Calculated properties

BaTe2 (space group I4/mmm, no. 139) (temperature: 600, bands: hse06, doping: 20) was studied in r²SCAN's bands fitted to HSE06's (with spin-orbit coupling), where its band gap (+) or band overlap (−) of the band structure used, in HSE06 with SOC equals 0.94 eV.
Cu2CdSiS4 (space group I-42m, no. 121) (temperature: 600, bands: hse06, doping: 21) was studied in r²SCAN's bands fitted to HSE06's (with spin-orbit coupling), where its band gap (+) or band overlap (−) of the band structure used, in HSE06 with SOC equals 2.29 eV.